Lu2PdAg [P4/mmm], +0.5% uniaxial strain along [110] / HSE / lowest optical phonon at the zone centre (negative if imaginary) 63.63 cm⁻¹
Ba2ErRuO6 [Fm-3m] / r²SCAN / energy of formation -2.8 eV/atom